Computed values

| Compound | Space group | Functional | Result |
|---|---|---|---|
| Mn<sub>3</sub>GeH | Pm-3m | DFT-r2SCAN | heat of formation -0.14 eV per atom |
| GeHfSiO<sub>6</sub> | P1 | PW91 | electron effective mass m* 0.61 m_e |